Calculated properties

Within r²SCAN, CaAu6Zn6 (space group Immm) is found to have a DOS(EF) (with SOC) of 0.26 per eV per atom.
YbRh2Si2 (space group I4/mmm) was studied in r²SCAN, where its DOS(EF) (with SOC) equals 1.10 per eV per atom.
Ta2WSi2 (space group P4/mbm) was studied in r²SCAN, where its DOS(EF) (with SOC) equals 0.48 per eV per atom and its binding energy per atom relative to free atoms (SOC included) equals 6.83 eV per atom.
Within r²SCAN, CeCuSn (space group P63/mmc) is found to have a DOS(EF) (with SOC) of 0.16 per eV per atom.